Within hybrid DFT (HSE06), LiGeP (R3m) is found to have a unit cell volume (hexagonal axes, Z = 3) of 207.0 Å³ and a volume per atom of 23.00 Å³.
Zr3Fe2Cu (P4/mmm) was studied in DFT (PBEsol), where its cell volume (6 atoms) equals 94.79 Å³.